At the DFT (r2SCAN) level, aluminium cyclohexaphosphate (aluminum metaphosphate) (AlP3O9) shows a vibrational entropy at 50 K of 10 J/(mol K), a vibrational entropy at 100 K of 36 J/(mol K), a vibrational entropy at 200 K of 105 J/(mol K), a vibrational entropy at 298 K of 172 J/(mol K), a vibrational entropy at 600 K of 334 J/(mol K) and a vibrational entropy at 1000 K of 481 J/(mol K).

At the r²SCAN+rVV10 level, BiCuIn4Se8 (R3m) shows a formation energy relative to the convex hull of 32 meV per atom, a crystal binding energy relative to isolated atoms of 3.34 eV per atom, a DOS(E_F) of 0.03 per eV per atom, an unenhanced Sommerfeld coefficient γ of 0.8 mJ/(mol K²), a volumetric mass density of 6.21 g/cc and a heat of formation with spin-orbit effects included of -0.541 eV per atom.

At the DFT (r2SCAN) level, Sc3Au2Zn (P-3m1) shows a formation energy relative to the convex hull of 6 meV per atom, a crystal binding energy relative to isolated atoms of 4.11 eV per atom, a DOS(E_F) of 0.61 per eV per atom, an unenhanced Sommerfeld coefficient γ of 8.70 mJ/(mol K²), a volumetric mass density of 8.60 g/cc and a heat of formation with spin-orbit effects included of -0.742 eV per atom.

At the r²SCAN, quasi-harmonic to first order, at constant pressure, with the electrons' part, if any level, Na3Si3N5 (P-1) shows a r2SCAN isobaric heat capacity at 300 K of 185 J/(mol K).

According to DFT (r2SCAN), LaEu4O5 (I4/mmm) has a formation energy relative to the convex hull of 10 meV per atom, a crystal binding energy relative to isolated atoms of 5.72 eV per atom, a DOS(E_F) of 0.30 per eV per atom, an unenhanced Sommerfeld coefficient γ of 7.1 mJ/(mol K²) and a volumetric mass density of 8.44 g/cc.

According to PBEsol+DMFT, TaRuFe4 (F-43m) has a Sommerfeld constant of 84.06 mJ/(mol K²).

At the DFT (r2SCAN) level, ZrNi6Sn (P4/mmm) shows a formation energy relative to the convex hull of 18 meV per atom, a crystal binding energy relative to isolated atoms of 4.88 eV per atom, a DOS(E_F) of 0.24 per eV per atom, an unenhanced Sommerfeld coefficient γ of 4.56 mJ/(mol K²), a volumetric mass density of 9.21 g/cc and a heat of formation with spin-orbit effects included of -0.276 eV per atom.

At the PBEsol+DMFT level, Cr8Co (I4/mmm) shows a Sommerfeld constant of 58.554 mJ/(mol K²).